orthorhombic Ba₆IrAu₂ [Pnnm]; r2SCAN; Ba 5d contribution to N(EF) in states per eV per Ba atom 0.51; Ir 5d contribution to N(EF) in states per eV per Ir atom 0.093; Au 5d contribution to N(EF) in states per eV per Au atom 0.013
AuSbPo [C2/c]; r2SCAN+rVV10; Au 5d contribution to N(EF) in states per eV per Au atom 0.010; Sb 5s contribution to N(EF) in states per eV per Sb atom 0.004; Sb 5p contribution to N(EF) in states per eV per Sb atom 0.041; Po 6p contribution to N(EF) in states per eV per Po atom 0.080
monoclinic La₈Si₃Sb₃ [C2]; r2SCAN+rVV10; La 5d contribution to N(EF) in states per eV per La atom 1.41; La 4f contribution to N(EF) in states per eV per La atom 0.11; Si 3p contribution to N(EF) in states per eV per Si atom 0.20; Sb 5s contribution to N(EF) in states per eV per Sb atom 0.010; Sb 5p contribution to N(EF) in states per eV per Sb atom 0.12
hexagonal ordered Ti₅Ge₁.₅Si₁.₅ [P6̄2m]; r2SCAN; Ti 3d contribution to N(EF) in states per eV per Ti atom 0.74; Ge 4s contribution to N(EF) in states per eV per Ge atom 0.003; Ge 4p contribution to N(EF) in states per eV per Ge atom 0.055; Si 3p contribution to N(EF) in states per eV per Si atom 0.052